DFT results

formula  space group  functional  net magnetic moment [μB/atom]
ordered Ba<sub>0.5</sub>Ca<sub>0.5</sub>TiO<sub>3</sub>  I4mm  DFT-r2SCAN  0.0
AlOI  Pca2<sub>1</sub>  r2SCAN+D4  0.0